At the an estimate of the branch point (r2SCAN+rVV10) level, Ba6BiP3 (P2_1/m) shows a branch-point energy relative to the valence band maximum of 0.16 eV.